{"formula": "MnRhPtZn", "sg": "F-43m", "xc": "r2SCAN", "plasma frequency ωp [eV]": 3.59, "r.m.s. Fermi speed [×10⁵ m/s]": 4.08, "product of resistivity and mean free path [×10⁻¹⁶ Ω m²]": 19.1}
{"formula": "Au", "sg": "R-3m", "xc": "r2SCAN", "plasma frequency ωp [eV]": 9.14, "r.m.s. Fermi speed [×10⁵ m/s]": 14.4, "product of resistivity and mean free path [×10⁻¹⁶ Ω m²]": 8.52, "lowest plasma frequency ωp [eV]": 9.09, "highest plasma frequency ωp in any direction [eV]": 9.16, "electrical resistivity times electron mean free path (ρ·λ) for transport along the best axis [×10⁻¹⁶ Ω m²]": 8.49, "lab value": "Au (Fm-3m): plasma energy = 8.6 eV (Drude fit to optical data)"}
{"formula": "orthorhombic Y2IrPtSi4", "sg": "Amm2, no. 38", "xc": "r2SCAN", "plasma frequency ωp [eV]": 4.89, "r.m.s. Fermi speed [×10⁵ m/s]": 7.10, "product of resistivity and mean free path [×10⁻¹⁶ Ω m²]": 15.1, "lowest plasma frequency ωp [eV]": 2.91, "highest plasma frequency ωp in any direction [eV]": 5.75, "electrical resistivity times electron mean free path (ρ·λ) for transport along the best axis [×10⁻¹⁶ Ω m²]": 11.4}
{"formula": "LaCu3In2", "sg": "Cmmm", "xc": "r2SCAN", "plasma frequency ωp [eV]": 4.87, "r.m.s. Fermi speed [×10⁵ m/s]": 6.44, "product of resistivity and mean free path [×10⁻¹⁶ Ω m²]": 14.0, "lowest plasma frequency ωp [eV]": 4.41, "highest plasma frequency ωp in any direction [eV]": 5.40, "electrical resistivity times electron mean free path (ρ·λ) for transport along the best axis [×10⁻¹⁶ Ω m²]": 11.4}